First-principles data

Compound	Space group	Method	Second-order elastic constant C45 [GPa]	Second-order elastic constant C46 [GPa]	Second-order elastic constant C56 [GPa]
La4Bi2O9	P1, No. 1	DFT-r2SCAN	2.2	-2.9	4.1